{"formula": "Li2BiSbTe4", "sg": "P2/m", "xc": "DFT-r2SCAN", "remark": "doubtful", "mean electronic relative permittivity": 15.35, "long-wavelength refractive index (mean over directions)": 3.918}
{"formula": "C₂Ca", "sg": "I4/mmm, no. 139", "xc": "BEEF-vdW", "formation energy [eV per atom]": -0.1, "experiment": "formation enthalpy = -59.1 kJ/mol, or -0.204 eV/atom (298 K)"}
{"formula": "PrCuS₂(001)/BAs(110) heterostructure", "xc": "r2SCAN+rVV10 with HSE06 band edges", "remark": "4f levels left out", "valence offset (film less substrate) [eV]": -0.39, "conduction offset (film less substrate) [eV]": -0.09}
{"formula": "NaBr(100) on KErS₂(101̄4)", "xc": "r2SCAN+rVV10", "work of separation [J/m²]": 0.645, "shortest distance across [Å]": 2.80, "interface dipole [eV]": 0.0266}
{"formula": "FeMnSi₂", "sg": "P2₁, no. 4", "xc": "DFT-r2SCAN", "bulk modulus [GPa]": 192}
{"formula": "VNi3 on H-terminated diamond(001)", "xc": "DFT-r2SCAN", "interface energy [J/m²]": 2.45}
{"formula": "L12 AuCu₃", "sg": "Pm3̄m, no. 221", "xc": "r2SCAN+D4", "lattice constant a [Å]": 3.719, "experiment": "a = 3.75 Å (L1_2)"}
{"formula": "Ca₂CdCl₆", "sg": "C2/m, no. 12", "xc": "r2SCAN+rVV10", "electrons per atom (filled shells, Cd 4d)": 10, "band centre from the valence band top (filled shells, Cd 4d) [eV]": -6.33, "electrons per atom (filled shells, Cl 3p)": 5.7, "band centre from the valence band top (filled shells, Cl 3p) [eV]": -1.23}
{"formula": "Bi2ZnF12", "sg": "P-1", "case": "(011) surface, ending in F over F and F", "xc": "r2SCAN+rVV10", "surface energy [J/m²]": 0.4}
{"formula": "Ca₃MgS₄", "sg": "P4/mmm, no. 123", "xc": "DFT-r2SCAN", "electronic permittivity": 4.73, "refractive index": 2.17, "birefringence": 0.003, "reflectance below the gap": 0.137, "electronic polarisability [Å³ per formula unit]": 23.1, "highest polar longitudinal frequency [cm-1]": 389}
{"formula": "β-N₄Si₃", "sg": "P6₃/m, no. 176", "case": "O–O complex (O_N–O_N)", "xc": "DFT-r2SCAN", "remark": "the host may rearrange around O_N–O_N(-2); the host may rearrange around O_N(-1)", "binding energy (positive if they attract) (O_N(-1) + O_N(-1) → O_N–O_N(-2)) [eV]": 0.61}
{"formula": "In₂SnTe₄", "sg": "I4̄, no. 82", "xc": "HSE06 with spin–orbit coupling", "undoped conductivity over relaxation time (a, 600 K) [×10¹⁸ per Ω m s]": 0.012, "undoped conductivity over relaxation time (a, 900 K) [×10¹⁸ per Ω m s]": 0.18, "undoped conductivity over relaxation time (c, 600 K) [×10¹⁸ per Ω m s]": 0.011, "undoped conductivity over relaxation time (c, 900 K) [×10¹⁸ per Ω m s]": 0.16}
{"formula": "AlFe₂Ge", "sg": "Fm3̄m, no. 225", "xc": "DFT-r2SCAN", "formation energy [eV per atom]": 0.0}
{"formula": "Au₁₀InSn", "sg": "C2/m, no. 12", "xc": "r2SCAN+SOC", "volume [Å³ per atom]": 18}
{"formula": "SSe₄Zn₅", "sg": "R3m, no. 160", "case": "holes", "xc": "r2SCAN with spin–orbit coupling", "Seebeck coefficient at 600 K (doping 1e+18 per cm³) [μV/K]": 564, "Seebeck coefficient at 600 K (doping 1e+19 per cm³) [μV/K]": 369, "Seebeck coefficient at 600 K (doping 1e+20 per cm³) [μV/K]": 194, "Seebeck coefficient at 600 K (doping 1e+21 per cm³) [μV/K]": 88}
{"formula": "AlLa₃Pd₆Zn₂", "sg": "P3̄m1, no. 164", "case": "(101̄0) surface, d_slab = 14.7 Å", "xc": "WC", "density of states within about 0.2 eV of the Fermi level [states/eV per atom]": 0.551}
{"formula": "Na2AcLuSe4", "sg": "P2/m", "xc": "DFT-PBEsol", "remark": "doubtful", "mean electron effective mass [electron masses]": 0.47}
{"formula": "F₇InLuSc", "sg": "Amm2, no. 38", "xc": "SG4", "mean electronic relative permittivity": 2.825, "long-wavelength refractive index (mean over directions)": 1.681}
{"formula": "Fe₄O₁₁P₂", "sg": "P1̄, no. 2", "xc": "SevenNet-l3i5 (machine-learned potential)", "remark": "not the ground state", "shear modulus (Hill average) [GPa]": 60.46, "Young's modulus (Hill average) [GPa]": 154.9, "highest zone-centre vibration of the computed cell [cm⁻¹]": 1008, "Poisson's ratio (Hill average)": 0.281, "longitudinal speed of sound in a polycrystal [km/s]": 6.987, "transverse speed of sound in a polycrystal [km/s]": 3.857}
{"formula": "Al₆Co₈GeIn", "sg": "Fmmm, no. 69", "xc": "DFT-PBEsol", "formation energy [eV per atom]": -0.4}
{"formula": "AlAu", "sg": "Pnma, no. 62", "xc": "DFT-r2SCAN", "colour CIELAB (L*)": 83, "colour CIELAB (a*)": 3, "colour CIELAB (b*)": -1, "colour CIELAB (C*)": 3}
{"formula": "Ca3Ag2In9", "sg": "Immm", "xc": "DFT-r2SCAN", "resistivity times mean free path along worst axis [×10⁻¹⁶ Ω m²]": 50.8}
{"formula": "Ag₃GaY₄", "sg": "R3̄m, no. 166", "xc": "DFT-r2SCAN", "elastic constant (C11) [GPa]": 116, "elastic constant (C12) [GPa]": 53.9, "elastic constant (C13) [GPa]": 48.1, "elastic constant (C33) [GPa]": 118, "elastic constant (C44) [GPa]": 26.5, "elastic constant (C14) [GPa]": -8.4}
{"formula": "ScSe₂Tl", "sg": "R3̄m, no. 166", "xc": "r2SCAN+rVV10", "electron mass (in the ab plane) [m_e]": 0.78, "electron mass (along c) [m_e]": 7.1}
{"formula": "Au(111)/monolayer ZrS₃", "xc": "r2SCAN+rVV10", "unrelaxed work of separation [J/m²]": 0.584, "spacing [Å]": 2.84, "work function of the contact [eV]": 5.21, "change of vacuum level on adding the sheet [eV]": -0.418}
{"formula": "SSeW", "sg": "P3̄m1, no. 164", "case": "substitutional N on the S site (N_S)", "xc": "r2SCAN+rVV10 with HSE06 band edges", "transition level above valence band (0/-1) [eV]": 0.32, "transition level below conduction band (0/-1) [eV]": 1.07}
{"formula": "Ba₃O₅Si", "sg": "I4/mcm, no. 140", "case": "neutral O vacancy (V_O), 16l site at (0.13, 0.63, 0.34), under O-rich conditions", "xc": "DFT-r2SCAN", "unrelaxed formation energy [eV]": 6.33, "change of net moment [μB]": 0.0}
{"formula": "CaCu", "sg": "Cmcm, no. 63", "case": "in the SrCu lattice", "xc": "DFT-PBEsol", "resistivity at 300 K [μΩ cm]": 11}
{"formula": "Ba₂CuNi₃Si₂", "sg": "P3m1, no. 156", "xc": "DFT-r2SCAN", "remark": "metallic, and in good metals electrons carry most of the heat", "bulk over shear modulus": 2.47, "longitudinal sound speed [km/s]": 4.47, "transverse sound speed [km/s]": 2.29, "mean sound speed [km/s]": 2.57, "Debye temperature [K]": 281, "minimum lattice thermal conductivity [W/(m K)]": 0.68}
{"formula": "AlIr₇", "sg": "Fm3̄m, no. 225", "xc": "DFT-r2SCAN", "permittivity at 633 nm (ε1)": -16, "permittivity at 633 nm (ε2)": 32}
{"formula": "Bi₂Pd₃", "sg": "Ibam, no. 72", "xc": "DFT-r2SCAN", "electrons per atom (filled shells, Pd 4d)": 9.4, "band centre from the Fermi level (filled shells, Pd 4d) [eV]": -2.93, "electrons per atom (filled shells, Bi 6s)": 1.8, "band centre from the Fermi level (filled shells, Bi 6s) [eV]": -11.09, "electrons per atom (filled shells, Bi 6p)": 3.1, "band centre from the Fermi level (filled shells, Bi 6p) [eV]": -3.49}
{"formula": "Cd₃SSe₂", "sg": "Cc, no. 9", "case": "substitutional Cl on the Se site (Cl_Se)", "xc": "a hydrogen-like model (on r2SCAN+rVV10's band mass)", "remark": "a hydrogen-like estimate", "defect's deepest level, from the nearer band edge [eV]": 0.02}